r2SCAN + SOC run on orthorhombic barium gallium oxide BaGa4O7 (space group Pmn21), p-type carriers finished: thermoelectric power at 900 K and a carrier density of 1e+18 cm⁻³ = 805 uV/K, thermoelectric power at 900 K and a carrier density of 1e+19 cm⁻³ = 607 uV/K, thermoelectric power at 900 K and a carrier density of 1e+20 cm⁻³ = 409 uV/K, thermoelectric power at 900 K and a carrier density of 1e+21 cm⁻³ = 212 uV/K
r2SCAN + SOC run on hexagonal LaCl3, electron transport (remark: The electrons are so heavy that they may hop rather than move in bands, which the calculation assumes) finished: thermoelectric power at 900 K and a carrier density of 1e+18 cm⁻³ = -940 uV/K, thermoelectric power at 900 K and a carrier density of 1e+19 cm⁻³ = -742 uV/K, thermoelectric power at 900 K and a carrier density of 1e+20 cm⁻³ = -543 uV/K, thermoelectric power at 900 K and a carrier density of 1e+21 cm⁻³ = -344 uV/K